- Zr6NiZn2 (P-62m, no. 189): DFT (r2SCAN) intraband plasma frequency 3.20 eV, square root of the mean-square Fermi velocity 2.98 ×10⁵ m/s, ρλ 15.8 ×10⁻¹⁶ Ω m², ħω_p,min 2.11 eV, ħω_p (max) 4.67 eV, ρλ along the most favorable axis 8.42 ×10⁻¹⁶ Ω m²